Calculated properties

Crystal  Space group  Functional  Result
YbNi4Ga  Cmmm  r2SCAN  Yb 5d partial density of states at the Fermi level per eV per Yb atom 0.25; Yb 4f partial density of states at the Fermi level per eV per Yb atom 3.73; Ni 3d partial density of states at the Fermi level per eV per Ni atom 0.64; Ga 4s partial density of states at the Fermi level per eV per Ga atom 0.047; Ga 4p partial density of states at the Fermi level per eV per Ga atom 0.18
Y<sub>5</sub>Ni<sub>2</sub>Sb  I4/mcm  r2SCAN  Y 4d partial density of states at the Fermi level per eV per Y atom 0.91; Ni 3d partial density of states at the Fermi level per eV per Ni atom 0.34; Sb 5s partial density of states at the Fermi level per eV per Sb atom 0.023; Sb 5p partial density of states at the Fermi level per eV per Sb atom 0.13
ordered AuIn<sub>1.5</sub>Ga<sub>4.5</sub>  Immm  r2SCAN  Au 5d partial density of states at the Fermi level per eV per Au atom 0.095; In 5s partial density of states at the Fermi level per eV per In atom 0.16; In 5p partial density of states at the Fermi level per eV per In atom 0.23; Ga 4s partial density of states at the Fermi level per eV per Ga atom 0.079; Ga 4p partial density of states at the Fermi level per eV per Ga atom 0.28
LaRu2Ga3  Cmcm  r2SCAN  La 5d partial density of states at the Fermi level per eV per La atom 0.49; La 4f partial density of states at the Fermi level per eV per La atom 0.071; Ru 4d partial density of states at the Fermi level per eV per Ru atom 0.91; Ga 4s partial density of states at the Fermi level per eV per Ga atom 0.020; Ga 4p partial density of states at the Fermi level per eV per Ga atom 0.21
Sc<sub>3</sub>ZrAl<sub>4</sub>  Pmma  r2SCAN  Sc 3d partial density of states at the Fermi level per eV per Sc atom 0.70; Zr 4d partial density of states at the Fermi level per eV per Zr atom 1.20; Al 3p partial density of states at the Fermi level per eV per Al atom 0.19
VCr<sub>2</sub>Ir<sub>3</sub>  Cmmm  r2SCAN  V 3d partial density of states at the Fermi level per eV per V atom 0.70; Cr 3d partial density of states at the Fermi level per eV per Cr atom 0.61; Ir 5d partial density of states at the Fermi level per eV per Ir atom 0.44
CrNb2Se6  P-1  r2SCAN+rVV10  Cr 3d partial density of states at the Fermi level per eV per Cr atom 0.055; Nb 4d partial density of states at the Fermi level per eV per Nb atom 0.48; Se 4p partial density of states at the Fermi level per eV per Se atom 0.080
Fe<sub>3</sub>PtSb<sub>8</sub>  P2/m  r2SCAN  Fe 3d partial density of states at the Fermi level per eV per Fe atom 0.42; Pt 5d partial density of states at the Fermi level per eV per Pt atom 0.069; Sb 5s partial density of states at the Fermi level per eV per Sb atom 0.009; Sb 5p partial density of states at the Fermi level per eV per Sb atom 0.14
Eu<sub>2</sub>Ni<sub>2</sub>Al<sub>3</sub>  C2/m  r2SCAN  Eu 5d partial density of states at the Fermi level per eV per Eu atom 0.59; Eu 4f partial density of states at the Fermi level per eV per Eu atom 0.66; Ni 3d partial density of states at the Fermi level per eV per Ni atom 0.49; Al 3p partial density of states at the Fermi level per eV per Al atom 0.42
La<sub>4</sub>Rh<sub>2</sub>I  R-3m  r2SCAN+rVV10  La 5d partial density of states at the Fermi level per eV per La atom 1.02; La 4f partial density of states at the Fermi level per eV per La atom 0.10; Rh 4d partial density of states at the Fermi level per eV per Rh atom 0.094; I 5p partial density of states at the Fermi level per eV per I atom 0.050
LaMgAgGe<sub>2</sub>  I-4m2  r2SCAN  La 5d partial density of states at the Fermi level per eV per La atom 1.19; La 4f partial density of states at the Fermi level per eV per La atom 0.17; Ag 4d partial density of states at the Fermi level per eV per Ag atom 0.11; Ge 4s partial density of states at the Fermi level per eV per Ge atom 0.11; Ge 4p partial density of states at the Fermi level per eV per Ge atom 0.39
BaSrNi<sub>4</sub>Ge<sub>2</sub>  P-6m2  r2SCAN  Ba 5d partial density of states at the Fermi level per eV per Ba atom 0.54; Sr 4d partial density of states at the Fermi level per eV per Sr atom 0.31; Ni 3d partial density of states at the Fermi level per eV per Ni atom 0.67; Ge 4s partial density of states at the Fermi level per eV per Ge atom 0.024; Ge 4p partial density of states at the Fermi level per eV per Ge atom 0.44
Ba<sub>2</sub>YCr<sub>3</sub>O<sub>8</sub>  P4/mmm  r2SCAN+U  Ba 5d partial density of states at the Fermi level per eV per Ba atom 0.032; Y 4d partial density of states at the Fermi level per eV per Y atom 0.054; Cr 3d partial density of states at the Fermi level per eV per Cr atom 0.29; O 2p partial density of states at the Fermi level per eV per O atom 0.074
BaCaNi  P21/m  r2SCAN+rVV10  Ba 5d partial density of states at the Fermi level per eV per Ba atom 0.60; Ca 3d partial density of states at the Fermi level per eV per Ca atom 0.21; Ni 3d partial density of states at the Fermi level per eV per Ni atom 0.51
Y<sub>2</sub>MnGa<sub>8</sub>  P4/mmm  r2SCAN  Y 4d partial density of states at the Fermi level per eV per Y atom 0.37; Mn 3d partial density of states at the Fermi level per eV per Mn atom 0.61; Ga 4s partial density of states at the Fermi level per eV per Ga atom 0.055; Ga 4p partial density of states at the Fermi level per eV per Ga atom 0.20
U<sub>2</sub>PtSi<sub>2</sub>  C2/m  r2SCAN  U 6d partial density of states at the Fermi level per eV per U atom 0.26; U 5f partial density of states at the Fermi level per eV per U atom 1.43; Pt 5d partial density of states at the Fermi level per eV per Pt atom 0.17; Si 3p partial density of states at the Fermi level per eV per Si atom 0.19